rVV10 gives monoclinic SbN2Se2 in C2/m a calculated band gap of 0.00 eV.

HSE06 gives monoclinic USnSe4 in C2/m a calculated band gap of 0.00 eV.

HSE06 with spin-orbit coupling gives Ba2Hf7O16 in R-3 a calculated band gap of 5.71 eV.

HSE06 gives a randomly mixed alloy of Ni0.938Sn0.062O in Fm-3m a calculated band gap of 1.29 eV.

LDA predicts that rhombohedral BiTlF6 in R-3 has a calculated band gap of 2.18 eV.

MS0 gives Au2Cu2SnBi in Cmcm a calculated band gap of 0.00 eV.

N12-SX predicts that trigonal SrMoF6 in P312 (+1.6% biaxial strain parallel to (11-20)) has a calculated band gap of 2.27 eV.

HSEsol predicts that triclinic Ba6Al4(B6O13)(B6O14)(BO3)2 in P-1 has a calculated band gap of 6.27 eV.

PBEsol gives rhombohedral Cr2Se3 a calculated band gap of 0.00 eV.

HSE06 gives rhombohedral CsLiUP2S8 in R-3c a calculated band gap of 2.72 eV.

HSE06 gives tetragonal TlAgMoS4 in I-4 a calculated band gap of 1.80 eV.

vdW-DF-cx gives Mo5W3 in P4/mmm a calculated band gap of 0.00 eV.

TASK gives tetragonal AgBS2 in I-42d a calculated band gap of 2.91 eV.

HSE06 gives monoclinic Ba2PrPaO6 in P2_1/c (remark: 4f levels left out) a calculated band gap of 5.37 eV.

DSH gives orthorhombic K2TlCl3 in Immm a calculated band gap of 6.58 eV.

r2SCAN+rVV10 gives monoclinic CsCuPS3 in P2_1/c a calculated band gap of 2.34 eV.

HSE06 gives rhombohedral InGa5N6 in R3 a calculated band gap of 2.61 eV.

PBEsol gives trigonal Sc2In4O9 in P-3c1 a calculated band gap of 2.40 eV.

HSE06 predicts that hexagonal KCoCl3 in P6_3/mmc has a calculated band gap of 4.30 eV.

HISS gives triclinic Cs3CuF6 in P-1 (2 GPa) a calculated band gap of 4.87 eV.

HSE06 gives monoclinic Li2B2Se5 in C2/c a calculated band gap of 2.49 eV.

HISS gives rock-salt CeSb a calculated band gap of 0.00 eV. Measurements on it find a band gap of 0 eV (a metal, no gap).

HSE06 predicts that the (010) surface of ZnBi2F8 in C2/m (7.3 Å film) has a calculated band gap of 5.91 eV.

HSE06 gives a random alloy of AgIn0.125Ga0.875Se2 in I-42d a calculated band gap of 1.36 eV.